Calculated properties

When CoZn4 in No. 87 is calculated with r2SCAN meta-GGA, the partial DOS of Co 3d states at EF per eV and Co atom is 0.18 and the partial DOS of Zn 3d states at EF per eV and Zn atom is 0.004. When PdCu2Zn in No. 119 is calculated with r2SCAN meta-GGA, the partial DOS of Pd 4d states at EF per eV and Pd atom is 0.15, the partial DOS of Cu 3d states at EF per eV and Cu atom is 0.079 and the partial DOS of Zn 3d states at EF per eV and Zn atom is 0.007. When ScMg2Ga6 in No. 191 is calculated with r2SCAN meta-GGA, the partial DOS of Sc 3d states at EF per eV and Sc atom is 0.78, the partial DOS of Ga 4s states at EF per eV and Ga atom is 0.073 and the partial DOS of Ga 4p states at EF per eV and Ga atom is 0.26. We ran r2SCAN meta-GGA on La4Ir2Au5 in P2/m and found that its partial DOS of La 5d states at EF per eV and La atom is 0.64, its partial DOS of La 4f states at EF per eV and La atom is 0.063, its partial DOS of Ir 5d states at EF per eV and Ir atom is 0.44 and its partial DOS of Au 5d states at EF per eV and Au atom is 0.053. We ran r2SCAN meta-GGA on MAB phase Mo2AlB2 in No. 65 and found that its partial DOS of Mo 4d states at EF per eV and Mo atom is 0.76, its partial DOS of Al 3p states at EF per eV and Al atom is 0.073 and its partial DOS of B 2p states at EF per eV and B atom is 0.091. We ran r²SCAN+U+rVV10 on Ag3MnBr7 in No. 8 and found that its partial DOS of Ag 4d states at EF per eV and Ag atom is 0.51, its partial DOS of Mn 3d states at EF per eV and Mn atom is 0.15 and its partial DOS of Br 4p states at EF per eV and Br atom is 0.59. We ran r2SCAN meta-GGA on CaLaCu2Ga2 in No. 164 and found that its partial DOS of Ca 3d states at EF per eV and Ca atom is 0.45, its partial DOS of La 5d states at EF per eV and La atom is 1.16, its partial DOS of La 4f states at EF per eV and La atom is 0.14, its partial DOS of Cu 3d states at EF per eV and Cu atom is 0.17, its partial DOS of Ga 4s states at EF per eV and Ga atom is 0.030 and its partial DOS of Ga 4p states at EF per eV and Ga atom is 1.18. We ran r2SCAN meta-GGA on Mg5ZrAu6 in No. 71 and found that its partial DOS of Zr 4d states at EF per eV and Zr atom is 1.49 and its partial DOS of Au 5d states at EF per eV and Au atom is 0.070. When VCoNiZn in No. 216 is calculated with r2SCAN meta-GGA, the partial DOS of V 3d states at EF per eV and V atom is 0.64, the partial DOS of Co 3d states at EF per eV and Co atom is 0.13, the partial DOS of Ni 3d states at EF per eV and Ni atom is 0.16 and the partial DOS of Zn 3d states at EF per eV and Zn atom is 0.007. When Hf2Mn7 in No. 12 is calculated with r2SCAN meta-GGA, the partial DOS of Hf 5d states at EF per eV and Hf atom is 0.83 and the partial DOS of Mn 3d states at EF per eV and Mn atom is 0.64. We ran r2SCAN meta-GGA on hcp copper in No. 194 and found that its partial DOS of Cu 3d states at EF per eV and Cu atom is 0.10. We ran r2SCAN meta-GGA on SrCu2GeP in I4mm and found that its partial DOS of Sr 4d states at EF per eV and Sr atom is 0.19, its partial DOS of Cu 3d states at EF per eV and Cu atom is 0.11, its partial DOS of Ge 4s states at EF per eV and Ge atom is 0.019, its partial DOS of Ge 4p states at EF per eV and Ge atom is 0.45 and its partial DOS of P 3p states at EF per eV and P atom is 0.18. We ran r2SCAN meta-GGA on BaZnIn in P63/mmc and found that its partial DOS of Ba 5d states at EF per eV and Ba atom is 0.26, its partial DOS of Zn 3d states at EF per eV and Zn atom is 0.004, its partial DOS of In 5s states at EF per eV and In atom is 0.012 and its partial DOS of In 5p states at EF per eV and In atom is 0.38. When Ru2PdPt9 in No. 123 is calculated with r2SCAN meta-GGA, the partial DOS of Ru 4d states at EF per eV and Ru atom is 1.17, the partial DOS of Pd 4d states at EF per eV and Pd atom is 1.14 and the partial DOS of Pt 5d states at EF per eV and Pt atom is 1.15. We ran r2SCAN meta-GGA on Y5Ir4Cu in No. 123 and found that its partial DOS of Y 4d states at EF per eV and Y atom is 0.30, its partial DOS of Ir 5d states at EF per eV and Ir atom is 0.22 and its partial DOS of Cu 3d states at EF per eV and Cu atom is 0.10. We ran r2SCAN meta-GGA on MgPd5Au2 in No. 139 and found that its partial DOS of Pd 4d states at EF per eV and Pd atom is 0.68 and its partial DOS of Au 5d states at EF per eV and Au atom is 0.10. When Zr4Mo3 in P6/mmm is calculated with r2SCAN meta-GGA, the partial DOS of Zr 4d states at EF per eV and Zr atom is 0.87 and the partial DOS of Mo 4d states at EF per eV and Mo atom is 0.74. When Ni6Zn2B in No. 225 is calculated with r2SCAN meta-GGA, the partial DOS of Ni 3d states at EF per eV and Ni atom is 1.13, the partial DOS of Zn 3d states at EF per eV and Zn atom is 0.017 and the partial DOS of B 2p states at EF per eV and B atom is 0.13. When YTi2Al20 in No. 227 is calculated with r2SCAN meta-GGA, the partial DOS of Y 4d states at EF per eV and Y atom is 0.36, the partial DOS of Ti 3d states at EF per eV and Ti atom is 0.50 and the partial DOS of Al 3p states at EF per eV and Al atom is 0.18. We ran r2SCAN meta-GGA on HfFe6P4 in No. 187 and found that its partial DOS of Hf 5d states at EF per eV and Hf atom is 0.12, its partial DOS of Fe 3d states at EF per eV and Fe atom is 0.27 and its partial DOS of P 3p states at EF per eV and P atom is 0.035. When Hf3VZn8 in No. 160 is calculated with r2SCAN meta-GGA, the partial DOS of Hf 5d states at EF per eV and Hf atom is 0.70, the partial DOS of V 3d states at EF per eV and V atom is 0.46 and the partial DOS of Zn 3d states at EF per eV and Zn atom is 0.011. When Ti2W3As4 in No. 8 is calculated with r2SCAN meta-GGA, the partial DOS of Ti 3d states at EF per eV and Ti atom is 0.52, the partial DOS of W 5d states at EF per eV and W atom is 0.41, the partial DOS of As 4s states at EF per eV and As atom is 0.008 and the partial DOS of As 4p states at EF per eV and As atom is 0.095. We ran r2SCAN meta-GGA on SrPt2Zn3 in P6/mmm and found that its partial DOS of Sr 4d states at EF per eV and Sr atom is 0.36, its partial DOS of Pt 5d states at EF per eV and Pt atom is 0.20 and its partial DOS of Zn 3d states at EF per eV and Zn atom is 0.011. When ScZrRu in No. 12 is calculated with r2SCAN meta-GGA, the partial DOS of Sc 3d states at EF per eV and Sc atom is 0.99, the partial DOS of Zr 4d states at EF per eV and Zr atom is 1.20 and the partial DOS of Ru 4d states at EF per eV and Ru atom is 0.39.